First-principles data

According to r²SCAN, Co3Al3Si4 in Im-3m has a G-modulus of 62 GPa and an elastic modulus of 166 GPa. At the r²SCAN level, Li2(BF4)F in No. 141 shows a compression modulus of 53 GPa. At the r²SCAN level, intermetallic VCoPd in No. 12 shows a compression modulus of 204 GPa. At the r²SCAN level, the yttrium zirconium nitride Y2ZrN3 in No. 164 shows a magnetization M of 0.00 μB/atom.